r²SCAN gives monoclinic B5BaKO9 in #14 an energy above the ground-state hull of 0.0 meV/atom, a cohesive energy of 6.45 eV/atom and a calculated density of 3.09 g cm⁻³.
r²SCAN predicts that monoclinic CuN4Na2O12 in #14 has an energy above the ground-state hull of 0.0 meV/atom, a cohesive energy of 3.83 eV/atom and a calculated density of 2.47 g cm⁻³.
r2SCAN+rVV10 predicts that Sr4SiP4 in P-43n has an energy above the ground-state hull of 0.0 meV/atom, a cohesive energy of 4.21 eV/atom and a calculated density of 3.50 g cm⁻³.
r2SCAN+U+rVV10 gives monoclinic Br4FeRbTl in #4 an energy above the ground-state hull of 35 meV/atom, a calculated density of 4.71 g cm⁻³ and a formation energy with SOC of -1.160 eV/atom.
r2SCAN+U predicts that monoclinic HfO4V in #13 has an energy above the ground-state hull of 13 meV/atom, a calculated density of 7.90 g cm⁻³ and a formation energy with SOC of -3.166 eV/atom.
r2SCAN+rVV10 predicts that rhombohedral H12N3O7P in #161 has an energy above the ground-state hull of 241 meV/atom, a cohesive energy of 3.72 eV/atom and a calculated density of 1.86 g cm⁻³.
r²SCAN gives orthorhombic BaF6PdSr in #41 an energy above the ground-state hull of 14 meV/atom, a cohesive energy of 4.75 eV/atom and a calculated density of 4.88 g cm⁻³.
r2SCAN+U gives monoclinic CsF6NpRb2 in #12 an energy above the ground-state hull of 65 meV/atom and a calculated density of 4.52 g cm⁻³.
r2SCAN+U predicts that trigonal O6PbPuSc in #163 has an energy above the ground-state hull of 150 meV/atom and a calculated density of 7.16 g cm⁻³.
r2SCAN+rVV10 gives triclinic Br8Li2NaPu in #2 an energy above the ground-state hull of 100 meV/atom, a cohesive energy of 3.11 eV/atom, a calculated density of 4.30 g cm⁻³ and a formation energy with SOC of -1.466 eV/atom.
r²SCAN predicts that monoclinic As2Fe2NSr2 in #12 has an energy above the ground-state hull of 0.0 meV/atom, a cohesive energy of 4.24 eV/atom and a calculated density of 5.40 g cm⁻³.
r²SCAN predicts that La(CN2)F in Cmcm has an energy above the ground-state hull of 0.0 meV/atom, a cohesive energy of 6.30 eV/atom and a calculated density of 4.95 g cm⁻³.
r2SCAN+rVV10 predicts that triclinic Br10IrNd6 in #2 (remark: 4f levels left out) has an energy above the ground-state hull of 2 meV/atom, a calculated density of 5.39 g cm⁻³, a total magnetization excluding 4f moments of 1 μB per formula unit and a formation energy with SOC of -1.871 eV/atom.
r²SCAN predicts that Li2CaSiO4 in I-42m has an energy above the ground-state hull of 0.0 meV/atom, a cohesive energy of 5.57 eV/atom and a calculated density of 2.97 g cm⁻³.
r²SCAN predicts that YTa3Se6 in P6322 has an energy above the ground-state hull of 0.0 meV/atom, a cohesive energy of 5.55 eV/atom, a calculated density of 8.11 g cm⁻³ and a formation energy with SOC of -1.224 eV/atom.
r²SCAN predicts that tetragonal Ba2CoN2 in #139 has an energy above the ground-state hull of 24 meV/atom, a cohesive energy of 4.25 eV/atom and a calculated density of 5.46 g cm⁻³.
r2SCAN+rVV10 gives tetragonal Br2Cl4Rb2Se in #139 an energy above the ground-state hull of 4 meV/atom, a cohesive energy of 2.68 eV/atom and a calculated density of 3.54 g cm⁻³.
r2SCAN+U predicts that orthorhombic N2NiO6 in #31 has an energy above the ground-state hull of 26 meV/atom and a calculated density of 2.62 g cm⁻³.
r2SCAN+rVV10 gives rhombohedral I8K4LiRb3 in #166 an energy above the ground-state hull of 38 meV/atom, a cohesive energy of 2.84 eV/atom, a calculated density of 3.44 g cm⁻³ and a formation energy with SOC of -1.611 eV/atom.
r²SCAN predicts that YAgS2 in Pnma has an energy above the ground-state hull of 44 meV/atom, a cohesive energy of 4.75 eV/atom and a calculated density of 5.25 g cm⁻³.
r2SCAN+rVV10 gives trigonal Cs2Gd2S3Te in #156 an energy above the ground-state hull of 25 meV/atom, a cohesive energy of 4.73 eV/atom, a calculated density of 5.30 g cm⁻³ and a formation energy with SOC of -1.990 eV/atom.
r2SCAN+U+rVV10 predicts that Na6MnBr8 in Fm-3m has an energy above the ground-state hull of 3 meV/atom and a calculated density of 3.44 g cm⁻³.
r²SCAN gives Ba5Ta2O10 in Cmc21 an energy above the ground-state hull of 5 meV/atom, a cohesive energy of 6.38 eV/atom, a calculated density of 6.88 g cm⁻³ and a formation energy with SOC of -3.171 eV/atom.
r²SCAN gives hexagonal MgNa6O4 in #186 an energy above the ground-state hull of 13 meV/atom, a cohesive energy of 3.41 eV/atom and a calculated density of 2.62 g cm⁻³.